First-principles data

[r2SCAN+rVV10 with HSE06 band edges] hexagonal YCu5 (0001) deposited on cubic CdS (111)B, fit 2 (remark: this method failed a lab check: a barrier's change between two metals on one substrate): electron Schottky barrier = 0.0351 eV, hole Schottky barrier = 2.08 eV
[r2SCAN+rVV10 with HSE06 band edges] hexagonal AuSn (10-11) deposited on cubic SrS (100) (remark: this method failed a lab check: a barrier's change between two metals on one substrate): electron Schottky barrier = 1.51 eV, hole Schottky barrier = 1.90 eV
[r2SCAN+rVV10 with HSE06 band edges] rhombohedral As (0001) deposited on cubic ZrO2 (111) (remark: this method failed a lab check: a barrier's change between two metals on one substrate): electron Schottky barrier = 1.81 eV, hole Schottky barrier = 3.19 eV
[r2SCAN+rVV10 with HSE06 band edges] PdTe2 contact to 1L WSSe (S side down) (remark: this method failed a lab check: a barrier's change between two contacts, against spectra): electron Schottky barrier = 0.780 eV, hole Schottky barrier = 1.15 eV
[r2SCAN+rVV10 with HSE06 band edges] P4/mmm TaRu(110) on R-3 Y6WO12(10-11) (remark: this method failed a lab check: a barrier's change between two metals on one substrate): electron Schottky barrier = 0.27 eV, hole Schottky barrier = 4.15 eV
[r2SCAN+rVV10 with HSE06 band edges] tetragonal TiAl (110) deposited on defect chalcopyrite ZnIn2Se4 (100) (remark: this method failed a lab check: a barrier's change between two metals on one substrate): electron Schottky barrier = 0.29 eV, hole Schottky barrier = 1.53 eV
[r2SCAN+rVV10 with HSE06 band edges] cubic ScSe (100) deposited on cubic IrP3 (100) (remark: this method failed a lab check: a barrier's change between two metals on one substrate): electron Schottky barrier = 0.73 eV, hole Schottky barrier = -0.03 eV
[r2SCAN+rVV10 with HSE06 band edges] I4/mmm In(110) on Pna21 ZnGeN2(010) (remark: this method failed a lab check: a barrier's change between two metals on one substrate): electron Schottky barrier = 1.05 eV, hole Schottky barrier = 2.22 eV